DFT results

| compound | space group | observed | functional | Cv (T = 50 K) [J/(mol K)] | Cv (T = 100 K) [J/(mol K)] | Cv (T = 200 K) [J/(mol K)] | Cv (T = 298 K) [J/(mol K)] | Cv (T = 600 K) [J/(mol K)] | Cv (T = 1000 K) [J/(mol K)] |
|---|---|---|---|---|---|---|---|---|---|
| triclinic Li2W2O7 | No. 2 | - | r2SCAN meta-GGA | 30 | 78 | 155 | 198 | 248 | 264 |
| tetragonal Ba2CuIrO6 | No. 87 | - | r2SCAN meta-GGA | 48 | 109 | 177 | 208 | 237 | 245 |
| tetragonal TmOI | No. 129 | - | r²SCAN+rVV10 | 26.4 | 42.9 | 57.9 | 65.4 | 72.0 | 73.8 |
| triclinic CuIrF6 | No. 2 | - | r2SCAN meta-GGA | 32.0 | 80.0 | 137.6 | 164.0 | 188.8 | 196.0 |
| orthorhombic YMgGaS4 | No. 74 | - | r2SCAN meta-GGA | 33.6 | 88.9 | 142.1 | 158.2 | 170.1 | 172.9 |
| anti-CdI2-type Ti2O | - | - | r2SCAN meta-GGA | 3.9 | 21.9 | 49.8 | 61.5 | 71.1 | 73.5 |
| rhombohedral Ca4IrO6 | No. 167 | - | r2SCAN meta-GGA | 29 | 96 | 185 | 224 | 260 | 270 |
| Cs2CuF4 | Cmce | - | r2SCAN meta-GGA | 60.9 | 106.4 | 145.6 | 159.6 | 170.1 | 172.9 |
| monoclinic Ca2LaInTe4 | No. 10 | - | r²SCAN+rVV10 | 107.2 | 164.8 | 189.6 | 195.2 | 198.4 | 199.2 |
| TlSn2Br5 | I4/mcm | - | r²SCAN+rVV10 | 132.0 | 176.0 | 192.8 | 196.8 | 198.4 | 199.2 |
| monoclinic Bi2OF4 | No. 15 | - | r²SCAN+rVV10 | 39.9 | 86.8 | 135.8 | 154.0 | 168.7 | 172.2 |
| hexagonal WMoSe3S | No. 187 | - | r²SCAN+rVV10 | 27.0 | 73.2 | 120.0 | 134.4 | 145.8 | 148.2 |
| chalcopyrite AgAlTe2 | - | - | r²SCAN+rVV10 | 44.8 | 70.0 | 88.4 | 94.4 | 98.4 | 99.2 |
| Pd | - | heat capacity 25.5 J/(mol K) (300 K) | r2SCAN meta-GGA | 8.5 | 17.8 | 22.8 | 23.9 | 24.7 | 24.9 |
| triclinic NbBr5 | No. 2 | NbBr5 (phase not stated): heat capacity 147.9 J/(mol K) (298 K) | r²SCAN+rVV10 | 73.2 | 112.2 | 136.8 | 143.4 | 148.2 | 148.8 |
| Sr4Cu2O7 | P21/c | - | r2SCAN meta-GGA | 47 | 133 | 229 | 270 | 308 | 318 |
| SrAg2F8 | I422 | - | r2SCAN meta-GGA | 68 | 134 | 202 | 233 | 262 | 270 |
| GdFeO3 perovskite | - | - | r²SCAN+U | 15.5 | 41.5 | 81.0 | 100.0 | 117.5 | 122.0 |
| rhombohedral AlSiSe | No. 166 | - | r²SCAN+rVV10 | 15.0 | 33.3 | 55.2 | 64.2 | 72.0 | 73.8 |
| triclinic BaNiP2O7 | No. 2 | - | r²SCAN+U | 35 | 82 | 145 | 183 | 239 | 260 |
| rhombohedral GdBiO3 | No. 148 | - | r2SCAN meta-GGA | 27.5 | 57.5 | 92.0 | 107.0 | 119.5 | 123.0 |
| monoclinic Ca2MgSbO6 | No. 14 | - | r2SCAN meta-GGA | 27 | 87 | 165 | 201 | 235 | 244 |
| tetragonal Ba3Si4 | No. 136 | - | r2SCAN meta-GGA | 66.5 | 113.4 | 149.8 | 161.7 | 171.5 | 173.6 |
| triclinic MgTiO3 | No. 2 | MgTiO3 (R-3): heat capacity 91.19 J/(mol K) (298 K) | r2SCAN meta-GGA | 9.0 | 30.0 | 67.5 | 89.5 | 113.5 | 120.5 |